Formula  Space group  Case  Theory  Result  observed
cubic Laves phase Al2Y  -  -  DFT (PBEsol)  formation energy -0.55 eV/atom  formation enthalpy = -151 kJ/mol (298 K)
Cs2Tl2V2O7  P-3m1  -  DFT (r2SCAN)  electron mass in the heaviest direction 42.05 mₑ; hole mass in the lightest direction 0.58 mₑ; holes' distance to the next band at their edge 0.77 eV; holes' least distance to the next band, among the states near their edge 0.68 eV  -
LaLiSi  P4/nmm, no. 129  -  rev-vdW-DF2  volume 22.3 Å³/atom  -
La3N7W2  Fmm2, no. 42  -  r2SCANh  theoretical least direct gap 2.15 eV; energy above competing phases 37 meV/atom  -
O5PSb  C2/c, no. 15  -  hybrid DFT (HSE06)  theoretical band gap 4.84 eV  -
Cl2Li3N3  C2/m, no. 12  -  DFT (r2SCAN)  theoretical least direct gap 5.09 eV  -
GeTe2  P42/nmc  -  r2SCAN+rVV10  formation energy 0.01 eV/atom  -
potassium dawsonite (KAl(CO3)(OH)2)  -  -  DFT (r2SCAN)  electronic permittivity by r2SCAN 2.43  -
LiOs2P2  I4/mmm, no. 139  -  DFT (r2SCAN)  density 10.09 g/cm³; cohesive energy 5.38 eV/atom; states at Fermi level 0.547 per eV per atom  -
Be5Rh  F-43m, no. 216  -  DFT (r2SCAN)  theoretical band gap 0.00 eV  -
CuBSe2  P-4m2  -  hybrid DFT (HSE06)  volume 17.1 Å³/atom  -
EuKO4Ti  P4/nmm, no. 129  -  DFT (r2SCAN)  density 5.27 g/cm³; cohesive energy 5.73 eV/atom  -
ordered InTe0.5Se0.5  P3m1, no. 156  isolated sheet, 2 layers  PET-MAD-S 1.6+D3(BJ) (machine-learned potential)  cleavage energy 0.30 J/m2  -
Br3PbTl  Cmcm, no. 63  -  r2SCAN+rVV10  formation energy -1.02 eV/atom  -
Co2Fe2O11Sr5  Cm, no. 8  -  r2SCAN+U  volume 13.3 Å³/atom  -
Ba2IrNiO6  C2/m, no. 12  -  r2SCAN+U  lead of parallel spins over the best other order -32 meV per magnetic atom  -